{"compound": "Ba₃Ti₄Ta₄O₂₁ (barium titanium tantalum oxide)", "space_group": "C2/c, no. 15", "method": "r²SCAN", "electron density-of-states effective mass [m_e]": 0.82, "effective conduction band density of states (300 K) [per cm³]": 1.8e+19, "energy separation to the next conduction band [eV]": 0.37, "valence-band hole effective mass [m_e]": 4.3, "hole DOS effective mass [m_e]": 4.1, "valence band effective density of states N_v at 300 K [per cm³]": 2.1e+20}